Computed values

Compound  Symmetry  Method  Remark  Result
rhombohedral Rb$_2$O$_6$IBr  #160  r²SCAN  -  volume of the conventional unit cell (hexagonal axes) 554.1 Å³; number of formula units Z 3
NiCo2VS4  P-42m  r²SCAN  -  unit cell volume (8 atoms) 147.2 Å³; volume per atom 18.40 Å³
Cd2Mg2SeTe3  P3m1  r2SCAN+rVV10  -  unit cell volume (8 atoms) 257.4 Å³
CsCd4N2As  P4/mmm  optPBE-vdW  -  unit-cell volume 187.5 Å³; number of atoms in the cell 8; volume per atom 23.44 Å³
La2Pd6In  P-3m1  PET-MAD-S 1.6 (machine-learned potential)  -  cell volume V 181.2 Å³; number of atoms in the cell 9
HfMoAs4  Cm  PBEsol  -  cell volume 214.8 Å³; number of atoms in the cell 12; volume per atom 17.90 Å³
Mn4PSb2As  Pm  r²SCAN  doubtful: it relaxed to a cell whose proportions differ from the given one's by over 8%  unit cell volume 153.3 Å³; number of formula units Z 1; volume per atom 19.17 Å³
orthorhombic CBr$_2$Se$_4$  #33  HSE06+D3  -  cell volume V (Z = 4) 806.9 Å³
tetragonal LiTiAl$_2$  #139  r²SCAN  -  unit cell volume (8 atoms) 127.4 Å³; volume per atom 15.93 Å³
orthorhombic titanium orthosilicate  #65  HSE06  -  conventional cell volume (12 atoms) 108.2 Å³
ZrTiN  Cmmm  HSE06  -  conventional cell volume (12 atoms) 167.7 Å³
monoclinic Si$_3$C$_2$Ge  #8  PBEsol  -  cell volume 311.3 Å³; number of atoms in the cell 24